Computed values

[r²SCAN] PdPtAgSb (#216): calculated energy gap including spin-orbit interaction = 0.00 eV
[r2SCAN+rVV10 with HSE06 band edges] I4/mcm BaTe2(112) on Amm2 BaTiO3(010): VBO (BaTe2 relative to BaTiO3) = 3.10 eV, CBO (BaTe2 relative to BaTiO3) = 0.66 eV
[r2SCAN+rVV10] Ca5Te4Se (Immm), at 600 K: κ_L,a = 3.4 W/(m K), κ_lat (b axis) = 3.8 W/(m K), κ_ph ∥ c = 2.8 W/(m K)
[r²SCAN] AlB2-type tantalum diboride (#191): thermal pressure coefficient along the a axis at 300 K = 5.7 MPa/K, b-axis thermal pressure coefficient at 300 K = 5.7 MPa/K, ∂P_c/∂T at constant strain at 300 K = 7.7 MPa/K
[r2SCAN+rVV10] Zn5In2Te8 (#119): elastic constant C11 = 75.4 GPa, elastic constant C12 = 16.9 GPa, elastic constant C13 = 32.5 GPa, elastic constant C33 = 58.8 GPa, elastic constant C44 = 28.5 GPa, elastic constant C66 = 13.2 GPa
[r²SCAN] Zr3Ru4Sn (#166), recoil-free γ-ray resonance absorption by ruthenium-99: average isomer shift relative to Ru metal = -0.30 mm/s
[r²SCAN] Mn0.75Sc0.25CoSi (Pnma), random alloy: average volume per atom = 12.7 A^3/atom
[rVV10] SrPbCl6 (#166): lowest q = 0 optical phonon frequency ν_opt (minus sign if imaginary) = -46.54 cm⁻¹
[r²SCAN] Sr2Lu2O5 (Pnma): average volume per atom = 16.3 A^3/atom
[r²SCAN] ZrFe4Al8 (#139): mean Bader effective charge Q_B of Zr = 1.38 e, mean Bader effective charge Q_B of Fe = -2.36 e, mean Bader effective charge Q_B of Al = 1.01 e
[r²SCAN] ordered Ba0.5Sr0.5WO4 (#119): calculated bandgap = 5.04 eV
[PET-OMat-S (machine-learned potential)] ordered Ba0.5Ca0.5AuBi (#12): average volume per atom = 30.2 A^3/atom
[r2SCAN+rVV10] La6GeP2Se3 (C2/m): V_zz(Ge) = 0.70 ×10²¹ V/m², η of the EFG at Ge = 0.72, Ge NQCC (absolute value) = 3.33 MHz, highest zero-field quadrupole resonance frequency of the Ge nuclei = 0.531 MHz, V_zz(P) = 0.53 ×10²¹ V/m², η of the EFG at P = 0.42
[r²SCAN] Al2SbBi (P-4m2): stiffness matrix element C33 = 77.55 GPa, stiffness matrix element C44 = 37.38 GPa, ν_H = 0.256, v_L (polycrystal) = 4.154 km s⁻¹, transverse sound velocity v_t of the polycrystalline aggregate = 2.380 km s⁻¹, θ_D from the mean sound velocity = 251.1 K
[HSE] wurtzite GaN (P63mc), P on N's site next to P on N's site: ε(0/+2) − E_v = 0.84 eV, E_c − ε(0/+2) = 2.36 eV
[r2SCAN+rVV10] bcc Nb(111) on top of trigonal BaMg2Bi2(0001): shortest nearest-neighbor distance across the interface = 2.83 angstrom, interface dipole Δ = 0.725 eV
[r2SCAN+rVV10] GaCrTe3 (R-3): sliding energy barrier = 4.35 meV/Å^2, energy barrier for interlayer sliding at the more resistant gap if two exist = 4.35 meV/Å^2
[r²SCAN] Rh3AuAl4 (#123): interband contribution to ε_2 at 3 eV = 8.9, interband contribution to ε_2 at 5 eV = 5.3
[r²SCAN] Ba4RhSb (#15): magnetization = 0.015 T, spin polarization P at the Fermi energy = -14 %
[r²SCAN] Mn2As2O7 (C2/m), spins ferromagnetic: largest local spin magnetic moment μ_spin = 4.563 μ_B
[r2SCAN+rVV10] KMgInI4 (P21/m): formation energy relative to the convex hull = 45 meV per atom, E_coh per atom = 2.71 eV atom⁻¹, mass density = 3.99 g/cm³, ΔE_f with SOC = -1.094 eV atom⁻¹
[r2SCAN with HSE06 band edges] Ca2BiO2(AsO4) (#36), Sn_Bi center, in the growth that favours it most: E_f(q = +1, E_F = E_VBM) = -0.49 eV, E_f(q = 0, E_F = E_VBM) = 1.54 eV, E_f(q = -1, E_F = E_VBM) = 3.93 eV
[rVV10] NiSO4·H2O (#15): spin moment per Ni atom = 1.60 μ_B
[r2SCAN+U+rVV10] CrBr2·2H2O (#12): 3d orbital population per Cr atom (occupied states) = 4.4, Cr 3d-band center vs. VBM (occupied states) = -2.11 eV, 2p orbital population per O atom (occupied states) = 5.0, O 2p-band center vs. VBM (occupied states) = -7.14 eV, 1s orbital population per H atom (occupied states) = 0.4, H 1s-band center vs. VBM (occupied states) = -9.70 eV